{"formula": "NaLiGa₃ intermetallic", "sg": "Cmcm, #63", "xc": "DFT-HSE06", "calculated band gap [eV]": 0.00}
{"formula": "MoZn6", "sg": "Fm-3m", "xc": "PET-MAD-S 1.6 (machine-learned potential)", "volume [Å³ per atom]": 15.8}
{"formula": "Hf₄CuGa intermetallic", "sg": "I422, #97", "case": "with the lattice vectors of Ta₄CuGa", "xc": "DFT-HSE06", "density of states within about 0.2 eV of the Fermi level [states/eV per atom]": 0.812}
{"formula": "beta-CsBiS₂(001)", "case": "7.2 Å thick film", "xc": "DFT-HSE06", "surface ionization energy [eV]": 4.82}